Calculated properties

Crystal	Symmetry	Theory	Result
AgBeP	P4/nmm	HSEsol	theoretical minimum direct band gap 1.90 eV; ρ 5.57 g/cm³; formation energy ΔEcp relative to the most competing phases 121 meV atom⁻¹
C1 N2 Ta1 W2	P-6m2	rVV10	cell volume per atom 10.9 A^3/atom